formula & symmetry & functional & result \\
\hline
La2ScSb2 & P4/mbm & r²SCAN+rVV10 & plasma frequency 1.98 eV; rms Fermi velocity 2.27 ×10⁵ m/s; resistivity times mean free path 34.5 ×10⁻¹⁶ Ω m²; lowest plasma frequency 1.73 eV; highest plasma frequency 2.09 eV; resistivity times mean free path along best axis 32.2 ×10⁻¹⁶ Ω m² \\
tetragonal Ir4 Mo5 Ni1 & P4/mmm & r2SCAN & plasma frequency 6.23 eV; rms Fermi velocity 5.84 ×10⁵ m/s; resistivity times mean free path 8.34 ×10⁻¹⁶ Ω m²; lowest plasma frequency 4.22 eV; highest plasma frequency 7.03 eV; resistivity times mean free path along best axis 6.57 ×10⁻¹⁶ Ω m² \\
tetragonal La1 Pt1 Si3 & I4mm & r2SCAN & plasma frequency 4.51 eV; rms Fermi velocity 7.47 ×10⁵ m/s; resistivity times mean free path 19.6 ×10⁻¹⁶ Ω m²; lowest plasma frequency 2.75 eV; highest plasma frequency 5.17 eV; resistivity times mean free path along best axis 15.5 ×10⁻¹⁶ Ω m² \\
orthorhombic Co6 Zn6 Zr1 & Immm & r2SCAN & plasma frequency 3.21 eV; rms Fermi velocity 3.71 ×10⁵ m/s; resistivity times mean free path 19.6 ×10⁻¹⁶ Ω m²; lowest plasma frequency 2.98 eV; highest plasma frequency 3.43 eV; resistivity times mean free path along best axis 18.2 ×10⁻¹⁶ Ω m² \\
tetragonal Al4 Au1 Ga3 La2 & P-4m2 & r2SCAN & plasma frequency 2.82 eV; rms Fermi velocity 5.02 ×10⁵ m/s; resistivity times mean free path 37.3 ×10⁻¹⁶ Ω m²; lowest plasma frequency 1.61 eV; highest plasma frequency 3.26 eV; resistivity times mean free path along best axis 29.2 ×10⁻¹⁶ Ω m² \\
tetragonal Fe1 Pt9 V2 & P4/mmm & r2SCAN & plasma frequency 3.48 eV; rms Fermi velocity 3.26 ×10⁵ m/s; resistivity times mean free path 14.9 ×10⁻¹⁶ Ω m²; lowest plasma frequency 2.07 eV; highest plasma frequency 4.01 eV; resistivity times mean free path along best axis 11.4 ×10⁻¹⁶ Ω m² \\
tetragonal ordered SrPt2Ge0.5Si1.5 & P-4m2 & r2SCAN & plasma frequency 4.89 eV; rms Fermi velocity 6.49 ×10⁵ m/s; resistivity times mean free path 13.7 ×10⁻¹⁶ Ω m²; lowest plasma frequency 2.81 eV; highest plasma frequency 5.65 eV; resistivity times mean free path along best axis 10.0 ×10⁻¹⁶ Ω m² \\
cubic Ag1 Cr4 Mn1 S8 & F-43m & r2SCAN & plasma frequency 1.52 eV; rms Fermi velocity 2.14 ×10⁵ m/s; resistivity times mean free path 48.6 ×10⁻¹⁶ Ω m²; spin polarisation of current 100 % \\
trigonal I2 P1 Pa2 & P-3m1 & r²SCAN+rVV10 & plasma frequency 1.74 eV; rms Fermi velocity 2.72 ×10⁵ m/s; resistivity times mean free path 47.3 ×10⁻¹⁶ Ω m²; lowest plasma frequency 0.25 eV; highest plasma frequency 2.13 eV; resistivity times mean free path along best axis 32.0 ×10⁻¹⁶ Ω m² \\
PdCu2Zn2 & Immm & r2SCAN & plasma frequency 7.33 eV; rms Fermi velocity 8.47 ×10⁵ m/s; resistivity times mean free path 8.83 ×10⁻¹⁶ Ω m²; lowest plasma frequency 6.27 eV; highest plasma frequency 8.48 eV; resistivity times mean free path along best axis 7.44 ×10⁻¹⁶ Ω m² \\
Zr2Ni12P7 & P-6 & r2SCAN & plasma frequency 1.55 eV; rms Fermi velocity 1.77 ×10⁵ m/s; resistivity times mean free path 39.8 ×10⁻¹⁶ Ω m²; lowest plasma frequency 1.25 eV; highest plasma frequency 2.02 eV; resistivity times mean free path along best axis 23.8 ×10⁻¹⁶ Ω m² \\
hexagonal Cu3 Ni1 & P63/mmc & r2SCAN & plasma frequency 5.76 eV; rms Fermi velocity 5.56 ×10⁵ m/s; resistivity times mean free path 8.69 ×10⁻¹⁶ Ω m²; lowest plasma frequency 5.67 eV; highest plasma frequency 5.94 eV; resistivity times mean free path along best axis 8.50 ×10⁻¹⁶ Ω m² \\
LaRh2Al3 & P6/mmm & r2SCAN & plasma frequency 4.31 eV; rms Fermi velocity 4.86 ×10⁵ m/s; resistivity times mean free path 14.7 ×10⁻¹⁶ Ω m²; lowest plasma frequency 3.40 eV; highest plasma frequency 5.72 eV; resistivity times mean free path along best axis 9.76 ×10⁻¹⁶ Ω m² \\
ScPt2Si & Cmcm & r2SCAN & plasma frequency 3.73 eV; rms Fermi velocity 5.92 ×10⁵ m/s; resistivity times mean free path 22.5 ×10⁻¹⁶ Ω m²; lowest plasma frequency 2.87 eV; highest plasma frequency 5.00 eV; resistivity times mean free path along best axis 13.2 ×10⁻¹⁶ Ω m² \\
orthorhombic ordered Ta0.5Nb0.5 & Cmmm & r2SCAN & plasma frequency 8.61 eV; rms Fermi velocity 6.18 ×10⁵ m/s; resistivity times mean free path 4.36 ×10⁻¹⁶ Ω m²; lowest plasma frequency 8.52 eV; highest plasma frequency 8.76 eV; resistivity times mean free path along best axis 4.16 ×10⁻¹⁶ Ω m² \\
TiNiCu & I4mm & r2SCAN & plasma frequency 3.92 eV; rms Fermi velocity 4.18 ×10⁵ m/s; resistivity times mean free path 14.0 ×10⁻¹⁶ Ω m²; lowest plasma frequency 3.26 eV; highest plasma frequency 4.21 eV; resistivity times mean free path along best axis 12.3 ×10⁻¹⁶ Ω m² \\
monoclinic Ce5 N6 Pr1 & C2/m & r2SCAN & plasma frequency 2.78 eV; rms Fermi velocity 2.34 ×10⁵ m/s; resistivity times mean free path 21.2 ×10⁻¹⁶ Ω m²; lowest plasma frequency 2.62 eV; highest plasma frequency 2.87 eV; resistivity times mean free path along best axis 20.3 ×10⁻¹⁶ Ω m² \\
tetragonal Cu4 In2 Mg1 Sc1 & P4/mmm & r2SCAN & plasma frequency 4.74 eV; rms Fermi velocity 7.11 ×10⁵ m/s; resistivity times mean free path 16.9 ×10⁻¹⁶ Ω m²; lowest plasma frequency 4.20 eV; highest plasma frequency 4.99 eV; resistivity times mean free path along best axis 15.7 ×10⁻¹⁶ Ω m² \\
Sr2SeBr2F & Ibam & r²SCAN+rVV10 & plasma frequency 2.80 eV; rms Fermi velocity 7.06 ×10⁵ m/s; resistivity times mean free path 72.4 ×10⁻¹⁶ Ω m²; lowest plasma frequency 0.05 eV; highest plasma frequency 4.84 eV; resistivity times mean free path along best axis 24.3 ×10⁻¹⁶ Ω m² \\
rhombohedral Eu1 F6 V1 & R-3 & r²SCAN+U & plasma frequency 0.49 eV; rms Fermi velocity 0.50 ×10⁵ m/s; resistivity times mean free path 113 ×10⁻¹⁶ Ω m²; lowest plasma frequency 0.42 eV; highest plasma frequency 0.60 eV; resistivity times mean free path along best axis 81.8 ×10⁻¹⁶ Ω m² \\
Ca2Pd6Sn & C2/m & r2SCAN & plasma frequency 3.47 eV; rms Fermi velocity 5.58 ×10⁵ m/s; resistivity times mean free path 23.7 ×10⁻¹⁶ Ω m²; lowest plasma frequency 3.21 eV; highest plasma frequency 3.89 eV; resistivity times mean free path along best axis 19.1 ×10⁻¹⁶ Ω m² \\
orthorhombic Ge1 La1 Si1 & Immm & r2SCAN & plasma frequency 4.74 eV; rms Fermi velocity 6.51 ×10⁵ m/s; resistivity times mean free path 15.4 ×10⁻¹⁶ Ω m²; lowest plasma frequency 3.21 eV; highest plasma frequency 6.03 eV; resistivity times mean free path along best axis 10.5 ×10⁻¹⁶ Ω m² \\
tetragonal In1 Ni2 Sc3 & P4/mmm & r2SCAN & plasma frequency 5.12 eV; rms Fermi velocity 5.40 ×10⁵ m/s; resistivity times mean free path 10.4 ×10⁻¹⁶ Ω m²; lowest plasma frequency 4.87 eV; highest plasma frequency 5.24 eV; resistivity times mean free path along best axis 9.73 ×10⁻¹⁶ Ω m² \\
orthorhombic Al5 La2 Pt3 & Cmc21 & r2SCAN & plasma frequency 2.90 eV; rms Fermi velocity 3.33 ×10⁵ m/s; resistivity times mean free path 21.7 ×10⁻¹⁶ Ω m²; lowest plasma frequency 1.49 eV; highest plasma frequency 4.30 eV; resistivity times mean free path along best axis 10.8 ×10⁻¹⁶ Ω m² \\
monoclinic C4 La3 Rh1 & C2/m & r2SCAN & plasma frequency 2.11 eV; rms Fermi velocity 3.76 ×10⁵ m/s; resistivity times mean free path 44.2 ×10⁻¹⁶ Ω m²; lowest plasma frequency 1.79 eV; highest plasma frequency 2.59 eV; resistivity times mean free path along best axis 30.2 ×10⁻¹⁶ Ω m² \\
La4AuAl3 & P4/mmm & r2SCAN & plasma frequency 3.24 eV; rms Fermi velocity 3.74 ×10⁵ m/s; resistivity times mean free path 22.3 ×10⁻¹⁶ Ω m²; lowest plasma frequency 3.16 eV; highest plasma frequency 3.41 eV; resistivity times mean free path along best axis 20.4 ×10⁻¹⁶ Ω m² \\
HfTa2Mn9 & R-3m & r2SCAN & plasma frequency 1.14 eV; rms Fermi velocity 1.05 ×10⁵ m/s; resistivity times mean free path 43.1 ×10⁻¹⁶ Ω m²; lowest plasma frequency 1.08 eV; highest plasma frequency 1.17 eV; resistivity times mean free path along best axis 41.3 ×10⁻¹⁶ Ω m² \\
SrAl & P63/mmc & r²SCAN+rVV10 & plasma frequency 2.10 eV; rms Fermi velocity 3.88 ×10⁵ m/s; resistivity times mean free path 47.0 ×10⁻¹⁶ Ω m²; lowest plasma frequency 1.43 eV; highest plasma frequency 2.37 eV; resistivity times mean free path along best axis 37.9 ×10⁻¹⁶ Ω m² \\
monoclinic Mg6 Zn5 & C2/m & r2SCAN & plasma frequency 6.25 eV; rms Fermi velocity 9.58 ×10⁵ m/s; resistivity times mean free path 12.7 ×10⁻¹⁶ Ω m²; lowest plasma frequency 5.97 eV; highest plasma frequency 6.41 eV; resistivity times mean free path along best axis 12.3 ×10⁻¹⁶ Ω m² \\
orthorhombic Ni4 Si4 Ti3 & Immm & r2SCAN & plasma frequency 1.29 eV; rms Fermi velocity 2.69 ×10⁵ m/s; resistivity times mean free path 90.4 ×10⁻¹⁶ Ω m²; lowest plasma frequency 0.93 eV; highest plasma frequency 1.55 eV; resistivity times mean free path along best axis 65.3 ×10⁻¹⁶ Ω m² \\
tetragonal Al2 Au1 Ba1 In1 & I4mm & r2SCAN & plasma frequency 5.03 eV; rms Fermi velocity 7.94 ×10⁵ m/s; resistivity times mean free path 15.7 ×10⁻¹⁶ Ω m²; lowest plasma frequency 4.27 eV; highest plasma frequency 5.37 eV; resistivity times mean free path along best axis 13.5 ×10⁻¹⁶ Ω m² \\
tetragonal Al1 Ni6 Zr1 & P4/mmm & r2SCAN & plasma frequency 2.83 eV; rms Fermi velocity 2.60 ×10⁵ m/s; resistivity times mean free path 21.7 ×10⁻¹⁶ Ω m²; lowest plasma frequency 2.53 eV; highest plasma frequency 2.96 eV; resistivity times mean free path along best axis 21.2 ×10⁻¹⁶ Ω m² \\